Mg2Hg2SSe3 (space group P3m1, trigonal), -1% biaxial strain in the (10-10) plane by r²SCAN -> volume 26.8 Å^3/atom